Simulation summary

| Crystal | Symmetry | Functional | Magnitude of the valence-band spin splitting [meV] | Linear-in-k valence-band spin-splitting parameter [eV Å] | Spin splitting of the conduction band [meV] | Conduction-band spin-splitting coefficient α [eV Å] |
|---|---|---|---|---|---|---|
| monoclinic YAlGeO5 | C2/c | r2SCAN with spin–orbit coupling | 0.00 | 0.00 | 0.00 | 0.00 |
| orthorhombic Cu5PSe4Cl2 | Amm2 | r2SCAN with spin–orbit coupling | 8 | 0.08 | 0.00 | 0.06 |
| triclinic K6Be8O11 | P-1 | r2SCAN with spin–orbit coupling | 0.00 | 0.00 | 0.00 | 0.00 |